{"compound": "cubic Hg₃Te₂Cl₂", "space_group": "I2₁3, #199", "method": "r²SCAN+rVV10 shifted to the HSE06 gap", "direct optical absorption onset E_onset at 10 μm⁻¹ [eV]": 3.19, "absorption coefficient at 589 nm from direct transitions [per μm]": 0.00, "maximum theoretical PV efficiency for a 0.5-micrometer-thick absorber (direct absorption only) [%]": 5.2}
{"compound": "cubic Rb₄CdU₃O₁₂", "space_group": "Im3̄m, #229", "method": "r²SCAN shifted to the HSE06 gap+SOC", "direct optical absorption onset E_onset at 10 μm⁻¹ [eV]": 4.26, "absorption coefficient at 589 nm from direct transitions [per μm]": 0.00, "maximum theoretical PV efficiency for a 0.5-micrometer-thick absorber (direct absorption only) [%]": 0.9}
{"compound": "monoclinic La(SeO₃)₂", "space_group": "P2₁/c, #14", "method": "r²SCAN shifted to the HSE06 gap", "direct optical absorption onset E_onset at 10 μm⁻¹ [eV]": 1.59, "maximum theoretical PV efficiency for a 0.5-micrometer-thick absorber (direct absorption only) [%]": 30.0}
{"compound": "cubic Na₆SnCl₈", "space_group": "Fm3̄m, #225", "method": "r²SCAN+rVV10 shifted to the HSE06 gap", "direct optical absorption onset E_onset at 10 μm⁻¹ [eV]": 4.55, "absorption coefficient at 589 nm from direct transitions [per μm]": 0.00, "maximum theoretical PV efficiency for a 0.5-micrometer-thick absorber (direct absorption only) [%]": 0.0}